First-principles data

r2SCAN meta-GGA gives KHf10O2N9 [P-3m1] a magnetic moment of 0.00 μB/formula unit.

vdW-DF2 predicts that WVSe<sub>4</sub> [P-6m2, #187] has a magnetic moment of 0.96 μB/formula unit.

r2SCAN meta-GGA predicts that Hf2ZrTiN4 [R-3m] has a magnetic moment of 0.00 μB/formula unit.

r2SCAN+rVV10 predicts that Tl<sub>2</sub>Sr<sub>3</sub>Ge [Cmcm, #63] has a magnetic moment of 0.00 μB/formula unit.

r2SCAN+rVV10 predicts that BiPbOF<sub>3</sub> [Pmm2, #25] has a magnetic moment of 0.00 μB/formula unit.

r2SCAN meta-GGA gives Ba<sub>2</sub>Ge<sub>5</sub>Si<sub>3</sub>O<sub>18</sub> [P-6, #174] a magnetic moment of 0.00 μB/formula unit.

r2SCAN meta-GGA gives Cd2Sn3O8 [C2/m] a magnetic moment of 0.00 μB/formula unit.

GGA-PBE gives CrBa<sub>3</sub>O<sub>5</sub> [I4/mcm, #140] a magnetic moment of 0.00 μB/formula unit.

r2SCAN meta-GGA gives rubidium iodate [R3m, #160] a magnetic moment of 0.00 μB/formula unit.

r2SCAN meta-GGA predicts that PbHgSr [P6<sub>3</sub>/mmc, #194] has a magnetic moment of 0.00 μB/formula unit.

r2SCAN+rVV10 gives Cd<sub>3</sub>Na<sub>2</sub>S<sub>6</sub> [P1, #1] a magnetic moment of 0.00 μB/formula unit.

LDA (VWN) gives Fe<sub>3</sub>Mn<sub>2</sub>Ge<sub>3</sub> [R-3m, #166] (remark: another spin order may be lower) a magnetic moment of 2.11 μB/formula unit.

optB88-vdW gives TiCsOSe [Pmm2, #25] (remark: another spin order may be lower) a magnetic moment of 0.86 μB/formula unit.

r2SCAN meta-GGA gives VNbLiO<sub>3</sub> [P6<sub>3</sub>mc, #186] a magnetic moment of 0.00 μB/formula unit.

r2SCAN meta-GGA gives AuCu<sub>2</sub>V [Pbcm, #57] a magnetic moment of 0.00 μB/formula unit.

r2SCAN meta-GGA predicts that TaPd [P4/nmm] has a magnetic moment of 0.00 μB/formula unit.